First-principles data

According to r2SCAN meta-GGA, KCuTe (Cmcm) has a total (electronic + ionic) dielectric constant of 5.7.
According to evGW0@r2SCAN, Ba2HfOS3 (No. 71) (+1% biaxial strain in the (001) plane, other dimensions held) has a calculated energy gap of 3.27 eV.